Computed values

PBEsol run on InGa2As2Sb in No. 8 finished: volume = 26.3 Å³/atom
r2SCAN + spin-orbit coupling run on Cu2ZnSiSe3S in No. 8 (remark: The undoped crystal's own electrons and holes change the coefficient by 10 μV/K or more up to 10¹⁸ per cm³ at 900 K, and the second set's often at heavier doping and lower temperature too. Those values hang on the gap, and on giving electrons and holes the same relaxation time. r2SCAN usually makes a gap too narrow. HSE06 gives these bands a gap of 1.75 eV) finished: undoped Seebeck coefficient (best conducting, 600 K) = -503 μV/K, undoped Seebeck coefficient (best conducting, 900 K) = -351 μV/K, undoped Seebeck coefficient (second, 600 K) = -636 μV/K, undoped Seebeck coefficient (second, 900 K) = -415 μV/K, undoped Seebeck coefficient (third, 600 K) = -557 μV/K, undoped Seebeck coefficient (third, 900 K) = -394 μV/K
r2SCAN+rVV10 run on tetragonal HfO2(100)/cubic SrF2(111) junction, fit 2 finished: work of separation = 1.29 J/m², shortest distance across = 2.15 Å, interface dipole = 0.512 eV
HSE06 run on NbMo4Si in No. 38, under uniaxial strain of +2% in the [001] direction finished: lowest optical phonon at the zone centre (negative if imaginary) = 111.3 cm⁻¹